DFT results

## Mg2InPO2 (I4/mmm)
PBE results
volume of the conventional unit cell (12 atoms): 182.8 Å³

## Sc₄ZrRu₅ (No. 123)
PET-OMAD-S (machine-learned potential) results
cell volume (Z = 1): 160.4 Å³

## ilmenite NaBiO₃
r2SCAN+rVV10 results
unit-cell volume (hexagonal axes, Z = 6): 422.1 Å³

## MnFeCo₂ (No. 44)
MACE-MPA-0 (machine-learned potential) results
conventional cell volume: 92.56 Å³
number of atoms in the cell: 8
volume per atom: 11.57 Å³

## LiCoN (No. 62)
r2SCAN results
volume of the unit cell (12 atoms): 120.8 Å³
volume per atom: 10.07 Å³

## tetragonal zircon BiVO₄ (No. 141)
r2SCAN+rVV10 results
conventional cell volume: 340.1 Å³
number of formula units Z: 4
volume per atom: 14.17 Å³

## HfIrSi2 (Pmn21)
PET-MAD-S 1.6 (machine-learned potential) results
unit cell volume (Z = 2): 120.8 Å³
volume per atom: 15.09 Å³

## Fe₅Ni₄ (No. 139)
r2SCAN results
unit cell volume (18 atoms): 203.8 Å³

## SrAuAg (No. 62)
PBEsol results
unit cell volume (Z = 4): 288.1 Å³

## CaNi₂B₂N (No. 139)
r2SCAN results
unit cell volume (Z = 2): 125.3 Å³

## Li2As7Te12 (Cm)
r2SCAN results
volume of the conventional unit cell: 1194 Å³
number of atoms in the cell: 42

## CrTiN₂ (No. 166)
r2SCAN results
unit cell volume (hexagonal axes, 12 atoms): 110.0 Å³
volume per atom: 9.170 Å³

## C15 NaPt2 (Fd-3m)
PBE results
volume of the unit cell (24 atoms): 434.8 Å³

## Ba₃NTe (No. 63)
PBEsol results
cell volume V: 1358 Å³
number of atoms in the cell: 40
volume per atom: 33.95 Å³

## Y₂NiGa (No. 11)
r2SCAN+rVV10 results
unit cell volume: 172.6 Å³
number of atoms in the cell: 8

## Ga7P5As2 (R3m)
SevenNet-0 (machine-learned potential) results
unit cell volume (hexagonal axes): 906.6 Å³
number of atoms in the cell: 42
volume per atom: 21.58 Å³

## YIn₃GaN₅ (No. 160)
r2SCAN+rVV10 results
unit-cell volume (hexagonal axes): 454.4 Å³
number of formula units Z: 3
volume per atom: 15.15 Å³

## NbNi₄Ga (No. 2)
r2SCAN+rVV10 results
volume of the unit cell (6 atoms): 72.33 Å³

## Ca₂Co₁₁O₂₂ (No. 2)
r2SCAN+U results
unit-cell volume: 407.1 Å³
number of atoms in the cell: 35

## Rb₂PdF₆ (No. 186)
r2SCAN results
conventional cell volume: 299.0 Å³
number of atoms in the cell: 18

## IrFe₂Ni (No. 156)
PBE results
unit cell volume (Z = 2): 100.0 Å³

## SrYAuSe₃ (No. 63)
HSE06 results
volume of the conventional unit cell: 611.5 Å³
number of atoms in the cell: 24

## Sr2ZnCuO4 (Amm2)
SevenNet-0 (machine-learned potential) results
volume of the unit cell (16 atoms): 225.0 Å³
volume per atom: 14.06 Å³

## Na3As-type Na₃Sb
r2SCAN+D4 results
unit-cell volume (Z = 2): 231.4 Å³